Ca2CuGa7 [P4mm]
functional: r²SCAN
absorption cross section per unit volume of a small sphere in water from 400 to 700 nm: 10 μm²/μm³
absorption cross section per unit volume of a small sphere in water from 700 to 1350 nm: 4.8 μm²/μm³

Ca5Ni2As (calcium nickel arsenide) [I4/mcm]
functional: r²SCAN
imaginary part of the interband dielectric function at 0.5 eV: 30
imaginary part of the interband dielectric function at 0.75 eV: 29
imaginary part of the interband dielectric function at 1 eV: 24
imaginary part of the interband dielectric function at 1.25 eV: 17
imaginary part of the interband dielectric function at 1.5 eV: 11
imaginary part of the interband dielectric function at 2 eV: 11

TiNb2Rh9 intermetallic [P4/mmm]
functional: r²SCAN
⟨q_Bader⟩(Ti): 1.56 e
⟨q_Bader⟩(Nb): 1.50 e
⟨q_Bader⟩(Rh): -0.51 e

IrPd2In3 intermetallic [Cmmm]
functional: r²SCAN
width of the energy range where the principal components of Re ε differ in sign: 0.00 eV
average interband ε₂ between 800 and 2500 nm: 25

HfNb15 [Pm-3m]
functional: r²SCAN
density of states at the Fermi energy: 1.46 per eV per atom

LaMnTiSi2 [I-4m2]
functional: MS-PBEl
remark: doubtful: it includes the strain energy of another functional's geometry
formation energy per atom: -0.57 eV/atom

RbFeNbSe3 (rubidium iron niobium selenide) [P21/m]
functional: r2SCAN shifted to the HSE06 gap
long-wavelength index of refraction: 3.47
ε_inf: 12.0
refractive index n (λ = 589 nm): 2.85
long-wavelength refractive-index anisotropy: 1.357
Δn(589 nm): 0.208
optical absorption edge at 1 μm⁻¹ (direct transitions only): 0.74 eV

Ni2NbGa intermetallic [P63/mmc]
functional: r²SCAN
absorption cross section per unit volume of a small sphere in water from 400 to 700 nm: 8.2 μm²/μm³
absorption cross section per unit volume of a small sphere in water from 700 to 1350 nm: 3.2 μm²/μm³

Ca2TiO4 [I4/mmm], (100) surface, ending in Ca2TiO4 over Ca2TiO4, from the bulk band edges
functional: HSE06
valence band maximum below the vacuum level: 5.69 eV

Mo3Hf3As2P [P-62m]
functional: r²SCAN
arsenic 4p occupation number per atom: 3.6
occupied As 4p band center relative to the Fermi level: -4.49 eV
phosphorus 3p occupation number per atom: 3.4
occupied P 3p band center relative to the Fermi level: -5.20 eV

R-3 SbI3(10-11) on I-43d Sc4C3(100)
functional: r2SCAN+rVV10 with HSE06 band edges
valence band offset Ev(SbI3) − Ev(Sc4C3): -2.00 eV
conduction band offset Ec(SbI3) − Ec(Sc4C3): -0.78 eV

KTlPb2Cl6 (potassium thallium lead chloride) [R3], +2% equibiaxial strain in (10-10)
functional: r²SCAN
lattice parameter c: 19.50 Å
density: 4.260 g/cm³
average nearest-neighbor distance: 2.928 Å
shortest center-to-vertex distance in the K coordination polyhedron: 3.151 Å
largest K–ligand distance in the first coordination shell: 3.242 Å
strain perpendicular to the (10-10) plane: -2.551 %